Computed values

Sn2CrTe2F2 (P-4m2) was studied in SevenNet-l3i5 (machine-learned potential) (remark: not the ground state), where its V/N equals 24 Å³/atom.

Within r²SCAN+rVV10, MnGeSe3 (R-3, no. 148) is found to have a Mn atomic magnetic moment μ(Mn) of 4.03 Bohr magnetons and a Se atomic magnetic moment μ(Se) of -0.07 Bohr magnetons.

La5Ga2Te2 (Cmce) was studied in r²SCAN+rVV10, where its V/N equals 31 Å³/atom.

FePd8Pt2 (C2/m, no. 12) was studied in DFT-r2SCAN, where its resistivity × MFP, worst axis equals 11.8 ×10⁻¹⁶ Ω m² and its current spin polarization equals 37 %.